C17H12ClN3O5 [P-1] | HSE06 | calculated Eg^dir 2.93 eV | calculated band gap including spin-orbit coupling 2.93 eV
VW2Se2S4 [P3m1] | r2SCAN+rVV10 | nearest-neighbour W–S distance 2.42 Å | nearest-neighbour V–Se distance 2.46 Å
Ba2Sn6Bi [P-3m1] | r2SCAN | L* value 83 | a* 2 | CIELAB b* 3 | CIELAB chroma C* 4
Zn3GaCr8S16 [R3m], temp. 600 K | r2SCAN (remark: metallic, and in good metals electrons carry most of the heat; the lattice part leaves out scattering by electrons, so may be too high) | single-grain lattice thermal conductivity κl (a axis, 100 nm grain) 4.6 W/m·K | grain-interior phonon thermal conductivity parallel to b at 100 nm grain size 4.6 W/m·K | κL ∥ c (within one 100 nm grain) 4.8 W/m·K
Mg2CdZn2Te5 [I-4m2], Li on Cd's site | DD-RSH-CAM (remark: further charges may be stable) | (1+/1-) charge transition level above the VBM 0.36 eV | (1+/1-) charge transition level below the CBM 2.52 eV
Sc(SeO3)(OH) [P-1] | r2SCAN | m*_DOS (electrons) 3.6 m0 | conduction-band effective DOS at 300 K 1.7e+20 per cm³ | energy separation to the next conduction band 0.07 eV | hole effective mass 5.3 m0 | hole density-of-states effective mass 5.4 m0 | NV (300 K) 3.1e+20 per cm³
PdSBr [C2/m], +1.5% (001) biaxial strain | GW (G₀W₀@PBE) | calculated lowest direct band-gap energy E_dir 1.773 eV
C11H20N2O4 [P-1] | r2SCAN+rVV10 | elastic constant C24 -0.1 GPa | elastic constant C25 0.5 GPa | elastic constant C26 0.3 GPa | elastic constant C34 -3.1 GPa | elastic constant C35 -1.1 GPa | elastic constant C36 -0.8 GPa
Ba2CaRh [Immm] | r2SCAN+rVV10 | shear modulus 9.8 GPa | elastic modulus (E) 24.0 GPa | Poisson's coefficient ν 0.23 | density 4.16 g cm⁻³ | bulk modulus B 13.3 GPa | universal elastic anisotropy (AU) 0.97
Zr4AuN3 [P63/mmc], neutral gold vacancy defect (Vac_Au), 48-atom simulation cell, with respect to the elemental phases | r2SCAN | defect formation enthalpy ΔHf 1.99 eV
In3AlP2Sb2 [Amm2], +1% uniaxial deformation along [100] | PBE0 | calculated E_gap 1.25 eV
sperrylite (platinum diarsenide), nitrogen at the arsenic position (N_As), at the chemical potential limit most favorable to the defect | r2SCAN with HSE06 band edges | formation energy (charge 0, Fermi level at VBM) 3.33 eV
CaPd4Si3 [P4/mmm] | r2SCAN | enthalpy of formation -0.74 eV/atom
SnRu2Se4 [C2/m] | r2SCAN+rVV10 | calculated E_gap 0.00 eV
Rb3VO(CO3)(O2)2 [Cm] | r2SCAN | average self-force constant of Rb 40 N/m | average self-force constant of V 708 N/m | average self-force constant of C 891 N/m | average self-force constant of O 298 N/m
RbPrSe2(10-11) [R-3m] on top of MgGeN2(100) [Pna21] | r2SCAN+rVV10 with HSE06 band edges (remark: 4f levels left out) | valence band offset Ev(RbPrSe2) − Ev(MgGeN2) 1.26 eV | conduction band offset Ec(RbPrSe2) − Ec(MgGeN2) -0.39 eV
LiTi2VN4 [I-4m2] | r2SCAN | enthalpy of formation -1.52 eV/atom
LiRu2Si [Fm-3m], spin-orbit: if heavy | isotropic Eliashberg theory in r2SCAN | superconducting critical temperature Tc from the isotropic Eliashberg equations 5.9 K
Y3SnTe2 [C2/c] | r2SCAN+rVV10 | density of states at the Fermi energy 0.31 per eV per atom
Pt2CuAl [P2/m], uniaxial strain ∥ [001]: +2%, transverse dimensions constant | PBEsol | DOS within ~0.2 eV of EF 0.505 states/eV per atom | average Fermi velocity 4.978 10⁵ m/s | E_strained − E_unstrained 4.379 meV atom⁻¹ | uniaxial stress (tension positive) 5.215 GPa
TlBaScCl6 [P-31c] | r2SCAN+rVV10 | main component Vzz of the EFG tensor at Tl 4.76 ×10²¹ V/m² | (Vxx − Vyy)/Vzz at the Tl site 0.00 | main component Vzz of the EFG tensor at Ba 7.98 ×10²¹ V/m² | (Vxx − Vyy)/Vzz at the Ba site 0.00 | absolute value of eQV_zz/h at the barium nucleus 45.5 MHz | Ba NQR frequency ν_NQR (highest line) 22.8 MHz
C10H15AuClOP [P-1] | r2SCAN+rVV10 | main component Vzz of the EFG tensor at P 7.84 ×10²¹ V/m² | (Vxx − Vyy)/Vzz at the P site 0.58 | main component Vzz of the EFG tensor at O 12.3 ×10²¹ V/m² | (Vxx − Vyy)/Vzz at the O site 0.93 | absolute value of eQV_zz/h at the oxygen nucleus 7.59 MHz | O NQR frequency ν_NQR (highest line) 2.03 MHz
Ca4Ti4GeSi3O20 [P1] | r2SCAN (remark: signs depend on the cell's orientation) | piezoelectric modulus e31 -0.08 C m⁻² | piezoelectric modulus e32 0.01 C m⁻² | piezoelectric modulus e33 0.02 C m⁻² | piezoelectric modulus e34 0.00 C m⁻² | piezoelectric modulus e35 -0.01 C m⁻² | piezoelectric modulus e36 0.01 C m⁻²
Cs3GeAsSe5 [P21/c] | r2SCAN+rVV10 | enthalpy of formation -0.95 eV/atom